First-principles data

Q: What does PET-MAD-S 1.6 (machine-learned potential) give for Al₃P₂As (P3m1)?
A: The conventional cell volume (Z = 1) is 127.8 Å³ and the volume per atom is 21.30 Å³.

Task: estimate the DFT-r2SCAN result for CaNbBi₂O₈ (Cmmm).
Answer: unit cell volume 332.4 Å³ and number of atoms in the cell 24

Q: What does r2SCAN+U give for Sr4Fe3HfO12 (R-3)?
A: The volume of the conventional unit cell (hexagonal axes, 120 atoms) is 1446 Å³.

Q: What does DFT-r2SCAN give for HfHg (P4/nmm)?
A: The volume of the unit cell (Z = 2) is 85.68 Å³ and the volume per atom is 21.42 Å³.

Q: What does rVV10 give for AlBN₂ (C2/m)?
A: The cell volume V (16 atoms) is 183.9 Å³.

Task: estimate the r2SCAN+rVV10 result for Ag₂HgSnTe₃S (Cm).
Answer: unit cell volume 491.4 Å³ and number of formula units Z 2

Q: What does DFT-r2SCAN give for Mg₂Cu₃Zn (R3̄m)?
A: The volume of the conventional unit cell (hexagonal axes, Z = 3) is 259.7 Å³.

Q: What does DFT-r2SCAN give for TaNbCN (R3m)?
A: The cell volume V (hexagonal axes) is 132.7 Å³ and the number of formula units Z is 3.